DFT results

Calculations on InCo4CuSe8 [#216] with DFT (r2SCAN) yield a mean atomic volume of 19.0 A^3/atom.

Calculations on C12H8N4O [#43] with r2SCAN+rVV10 yield an energy above hull (E_hull) of 351 meV per atom, an E_coh per atom of 5.24 eV per atom and a density of 1.43 g/cc.

Calculations on TiAlAgSe4 [#82] with PET-OMAD-S (machine-learned potential) yield a lowest zone-center optical phonon frequency (negative if imaginary) of 38.56 cm⁻¹.

With DFT (r2SCAN), we obtain for Co6Mn5Ge [#71] (remark: metallic, and in good metals electrons carry most of the heat) a B/G ratio of 1.70, a compressional wave velocity of 6.61 km s⁻¹, a shear sound velocity of 3.79 km s⁻¹, a Debye sound velocity vD of 4.21 km s⁻¹, a Debye temperature TD of 556 K and a minimum phonon thermal conductivity of 1.6 W m-1 K-1.

With an independent-particle absorption spectrum (r2SCAN, shifted to HSE06's gap), we obtain for magnesium orthotellurate [#148] (gap: HSE06, wavelength: 589, thickness: 500) a calculated optical absorption edge minus bandgap of 0.45 eV, a 589 nm refractive index of 1.76 and a birefringence Δn at 589 nm of 0.004.

With hybrid DFT (HSE06), we obtain for interstitial Be next to As on the N site in wurtzite gallium(III) nitride [#186] a pair binding energy (> 0 is attractive) for As_N[0] + Be_i[2+] -> (As_N–Be_i)[2+] of 0.10 eV.

Calculations on In10Ag2Ba [#69] with DFT (r2SCAN) yield a volume-specific absorption cross-section σ_abs/V of a small sphere in H₂O (400–700 nm) of 8.2 μm²/μm³ and a volume-specific absorption cross-section σ_abs/V of a small sphere in H₂O (700–1350 nm) of 2.2 μm²/μm³.

Calculations on PbCa3F2 [#63] with DFT (r2SCAN) yield an elastic constant C11 of 72.4 GPa, an elastic constant C12 of 27.1 GPa, an elastic constant C13 of 27.6 GPa, an elastic constant C22 of 64.4 GPa, an elastic constant C23 of 28.2 GPa and an elastic constant C33 of 92.4 GPa.

With DFT (r2SCAN), we obtain for Pt4La3Si2 [#12] a B0 of 112 GPa.

Calculations on NiZn2 [P4/mmm] with DFT (r2SCAN) yield a reflectivity (450 nm) of 38 %, a reflectivity (550 nm) of 53 %, a reflectivity (633 nm) of 60 % and a reflectivity (650 nm) of 61 %.

Calculations on Ti4FeMgO10 [#38] with hybrid DFT (HSE06) yield a modulus of elasticity (HSE06) of 196 GPa, a shear modulus of 74.2 GPa and a bulk modulus calculated with the HSE06 hybrid functional of 186 GPa.

With DFT (r2SCAN), we obtain for AuPt4Fe [#123] a mean atomic volume of 15.2 A^3/atom.